[r²SCAN + SOC] Ni3Cu (P-6m2): orbital moments (spins along c, Cu) = 0.002 μB, orbital moments (spins along a, Cu) = 0.001 μB
[r²SCAN + SOC] Cu3CdTi4O12 (Im-3): orbital moments (spins along a, Cu) = 0.043 μB
[r²SCAN + SOC] Fe2CeBa3O8 (P-3m1, no. 164): orbital moments (spins along a, Ce) = -0.005 μB
[r²SCAN + SOC] Ni9ScLa2 (R-3m, no. 166): orbital moments (spins along c, La) = -0.002 μB, orbital moments (spins along a, La) = -0.001 μB, orbital moments (spins along a, Sc) = -0.002 μB
[r²SCAN + SOC] Sc2FeAl (P4/mmm): orbital moments (spins along c, Sc) = -0.002 μB, orbital moments (spins along a, Sc) = -0.002 μB
[r²SCAN + SOC] CrCaP2O7 (P-1, no. 2): orbital moments (spins along [0.11 −0.55 1], Cr) = -0.036 μB
[r²SCAN + SOC] MgCo4In (F-43m): orbital moments (spins along a, Co) = 0.084 μB
[r²SCAN + SOC] NbCoIr2 (Amm2): orbital moments (spins along [0 −0.12 1], Co) = 0.050 μB, orbital moments (spins along a, Co) = 0.046 μB
[r²SCAN + SOC] Al10Mn (Fd-3m, no. 227): orbital moments (spins along a, Mn) = 0.007 μB
[r²SCAN + SOC] GaRhFeHf (F-43m, no. 216): orbital moments (spins along [1 −1 1], Hf) = -0.005 μB, orbital moments (spins along [110], Hf) = -0.002 μB
[r²SCAN + SOC] CoFe7 (Im-3m, no. 229): orbital moments (spins along a, Co) = 0.067 μB
[r²SCAN + SOC] VSe (P6_3/mmc, no. 194): orbital moments (spins along [120], V) = -0.010 μB, orbital moments (spins along a, V) = -0.010 μB
[r²SCAN + SOC] CoFeTiGe (F-43m, no. 216): orbital moments (spins along c, Co) = 0.035 μB, orbital moments (spins along a, Co) = 0.035 μB
[r²SCAN + SOC] Zr4FeIr (I422): orbital moments (spins along c, Ir) = -0.001 μB, orbital moments (spins along a, Fe) = 0.049 μB
[r²SCAN + SOC] spinel Cr2CuTe4: orbital moments (spins along a, Cu) = 0.009 μB, orbital moments (spins along a, Cr) = 0.009 μB, orbital moments (spins along a, Te) = 0.005 μB
[r²SCAN + SOC] Rh6NiCr (P4/mmm, no. 123): orbital moments (spins along c, Ni) = 0.051 μB, orbital moments (spins along a, Ni) = 0.053 μB
[r²SCAN + SOC] Fe2IrGe (F-43m): orbital moments (spins along a, Ir) = 0.022 μB
[r²SCAN + SOC] Y2Co3Al (P63/mmc): orbital moments (spins along c, Co) = 0.081 μB, orbital moments (spins along a, Co) = 0.079 μB
[r²SCAN + SOC] Ir5Cr2Mo (Fmm2, no. 42): orbital moments (spins along c, Cr) = 0.063 μB
[r²SCAN + SOC] MnCoRhSb (F-43m): orbital moments (spins along a, Mn) = 0.018 μB, orbital moments (spins along a, Co) = 0.049 μB, orbital moments (spins along a, Rh) = 0.019 μB
[r²SCAN + SOC] ScFeZn4 (F-43m): orbital moments (spins along [110], Sc) = 0.000 μB
[r²SCAN + SOC] MnNbSe4 (C2/m): orbital moments (spins along b, Nb) = -0.018 μB
[r²SCAN + SOC] Cu4Pd4Ni (I4/mmm, no. 139): orbital moments (spins along c, Ni) = 0.066 μB, orbital moments (spins along a, Ni) = 0.073 μB
[r²SCAN + SOC] Rh2Ni5Co (Pbam, no. 55): orbital moments (spins along a, Co) = 0.076 μB, orbital moments (spins along b, Co) = 0.081 μB
[r²SCAN + SOC] Bi2TiZr2Sc (I4mm, no. 107): orbital moments (spins along c, Sc) = -0.001 μB
[r²SCAN + SOC] ZnFeSc2 (P4/mmm, no. 123): orbital moments (spins along a, Fe) = 0.055 μB
[r²SCAN + SOC] Ir2MnCr (P4/mmm, no. 123): orbital moments (spins along c, Cr) = 0.024 μB, orbital moments (spins along c, Mn) = 0.045 μB, orbital moments (spins along a, Cr) = 0.055 μB, orbital moments (spins along a, Mn) = 0.068 μB
[r²SCAN + SOC] Li6CrBr8 (I4/mmm): orbital moments (spins along c, Cr) = -0.006 μB
[r²SCAN + SOC] NiCo2ScC (P4/mmm, no. 123): orbital moments (spins along a, C) = 0.002 μB
[r²SCAN + SOC] RuCa3NaO6 (R-3c, no. 167): orbital moments (spins along c, O) = 0.003 μB, orbital moments (spins along a, O) = 0.003 μB
[r²SCAN + SOC] Sn3CoFe2 (Cmmm, no. 65): orbital moments (spins along b, Co) = 0.071 μB, orbital moments (spins along a, Fe) = 0.064 μB, orbital moments (spins along a, Co) = 0.075 μB
[r²SCAN + SOC] PdCo2Ti3 (P4/mmm, no. 123): orbital moments (spins along c, Co) = 0.040 μB, orbital moments (spins along a, Co) = 0.039 μB